DFT results

Crystal  Symmetry  Theory  Result
Cd3ZnSe4  R3m  PET-OMat-S+D3(BJ) (machine-learned potential)  volume of the unit cell (hexagonal axes, 24 atoms) 651.4 Å³; volume per atom 27.14 Å³
Sr3Li7Si2  P-3m1  DFT-r2SCAN  cell volume 330.5 Å³; number of atoms in the cell 12
Pd8Hf  I4/mmm  DFT-PBEsol  volume of the conventional unit cell 269.6 Å³; number of atoms in the cell 18
potassium tungstate  I-42m  HSE12  cell volume V (Z = 2) 364.1 Å³